La2NiSi3 [Fmmm] by DFT-r2SCAN => bare intraband plasma frequency ħω_p 2.65 eV, minimum unscreened ħω_p over polarizations 2.58 eV, energy of the lowest plasmon mode 14.10 eV, solar absorptance of an opaque sample 52 %, light transmittance τ_v of a 10 nm layer 27 %, spectral extent of optical hyperbolicity 0.00 eV
ScCu8Au3 [P3m1] by DFT-r2SCAN => bare intraband plasma frequency ħω_p 4.32 eV, minimum unscreened ħω_p over polarizations 4.09 eV, Q_LSP (−ε′/ε″) at 633 nm 0.45, solar absorptance of an opaque sample 31 %, light transmittance τ_v of a 10 nm layer 26 %, spectral extent of optical hyperbolicity 0.00 eV